Calculated properties

Compound  Theory  Interface energy E_int [J/m²]
Pt3Ga/Si(100) Schottky junction  r²SCAN  -1.03
TiSi/H-terminated diamond(110) Schottky junction  r²SCAN  1.36
Ho/SiGe(100) Schottky junction  r²SCAN  -2.57
WN/Si(100) Schottky junction  r²SCAN  -1.77
Eu/O-terminated diamond(100) Schottky junction  r²SCAN  -4.99
MgIn/BAs(001) Schottky junction  r²SCAN  0.23
TaIr on O-terminated diamond(111)  r²SCAN  -3.25
ScGe/GaAs(100) Schottky junction  r²SCAN  -0.63